DFT results

## Fe₅V (space group P4/mmm, tetragonal)
r²SCAN results
states at the Fermi level: 0.50 per eV per atom

## SnClI (space group Pnma, orthorhombic), neutral vacancy on the Sn sublattice, periodic cell with 24 atoms
r²SCAN results
calculated widest gap near the Fermi level: 1.367 eV
calculated gap between filled and empty levels: 1.216 eV

## Yb₂O₂S (space group P-3m1, trigonal), pressurized to 3 GPa
r2SCAN+rVV10 results
volume: 14.9 Å³ per atom

## AlRh₅Ti₂ (space group Pbam, orthorhombic), compare: mixture
LDA against the same mixture relaxed again results
energy in LDA above the mixture of its competing phases: -40 meV per atom

## IrSnS (space group P2₁/c, monoclinic), at 300 kelvin
r²SCAN results
median free path (heat carriers): 89 nm
median speed (heat carriers): 2.3 km/s
median lifetime (heat carriers): 35 ps

## Pb₂Tl₃SbS₆ (space group C2/m, monoclinic)
r2SCAN+rVV10 results
energy above hull: 32 meV/atom
cohesive energy: 3.33 eV/atom
density: 7.07 g/cm³
formation energy with spin-orbit coupling: -0.372 eV/atom

## Al₂CuAgO₄ (space group P-6m2, hexagonal), O interstitial
r2SCAN with HSE06 band edges results
unpaired electrons (charge 0): 0.00
unpaired electrons (charge -1): 1
unpaired electrons (charge -2): 0.00

## Cu₂BiLaO₄ (space group P-3m1, trigonal)
GGA-PBEsol results
electron effective mass: 0.85 electron masses

## AuCuK₂O₄ (space group Amm2, orthorhombic)
r²SCAN results
calculated band gap: 0.87 eV

## Sn₅Fe₂La₄ (space group P-1, triclinic)
r²SCAN results
states at Fermi level with spin-orbit coupling: 0.42 per eV per atom

## ordered Cd₀.₂₅Zn₀.₇₅O (space group P-4m2, tetragonal), uniaxial strain ε = -0.5% along [001]
GGA-PBEsol results
lowest optical phonon at the zone centre (negative if imaginary): 63.53 cm⁻¹

## Ga₆AuRu₅ (space group Immm, orthorhombic)
SG4 results
density of states within about 0.4 eV of the Fermi level: 0.506 states/eV per atom

## Ti₂AlC(0001) (P6₃/mmc) deposited on K₂PtS₂(011) (Immm)
r2SCAN+rVV10 results
remark: this method failed a lab check: work of separation
work of separation: 2.22 J/m²

## GaCs₆Sb₃ (space group P2₁/m, monoclinic)
r2SCAN+rVV10 results
density: 4.73 g/cm³
energy above competing phases: -58 meV/atom
cohesive energy: 2.24 eV/atom

## Cs2AgI (space group P4/mmm)
GGA-PBEsol results
lowest optical phonon at the zone centre (negative if imaginary): 39.19 cm⁻¹
mean electronic relative permittivity: 5.114
long-wavelength refractive index (mean over directions): 2.261

## MgAu4Bi5 (space group C2/m)
r2SCAN+rVV10 results
formation energy: -0.04 eV per atom

## Sn₂YAg (space group P4/mmm, tetragonal)
DFT-LDA results
calculated band gap: 0.00 eV

## Ag₃Li₄Sb₂ (space group P3m1, trigonal)
r²SCAN results
density: 6.08 g/cm³
cohesive energy: 2.65 eV/atom
states at Fermi level: 0.095 per eV per atom

## GaN–a-Si₀.₇La₀.₃O₁.₈₅ interface
dielectric-dependent PBE0 results
remark: a learned potential made the glass
calculated insulator gap: 7.903 eV

## AlSi₈C₈N (space group P3m1, trigonal)
r2SCAN+rVV10 results
formation energy: -0.46 eV per atom

## V₂CsBr₆ (space group C2/m, monoclinic)
r2SCAN+U+rVV10 results
nearest neighbours (V–Br): 2.58 Å
nearest neighbours (Cs–Br): 3.56 Å

## TaAg₃Se₄ (space group P-43m, cubic)
r2SCAN+rVV10 results
highest phonon frequency: 255 cm-1
highest longitudinal phonon frequency at gamma: 255 cm-1
mean phonon frequency: 132 cm-1
Debye temperature of the mean phonon frequency: 254 K
widest phonon gap: 45 cm-1
zero point energy: 24.6 meV/atom

## Ni9IrPt2 (space group P4/mmm)
r²SCAN results
calculated band gap: 0.00 eV

## Sn₄Ga₂In₅ (space group C2/m, monoclinic)
r²SCAN results
plasma frequency: 6.68 eV
rms Fermi velocity: 10.2 ×10⁵ m/s
resistivity times mean free path: 12.3 ×10⁻¹⁶ Ω m²
lowest plasma frequency: 6.49 eV
highest plasma frequency: 6.95 eV
resistivity times mean free path along best axis: 11.5 ×10⁻¹⁶ Ω m²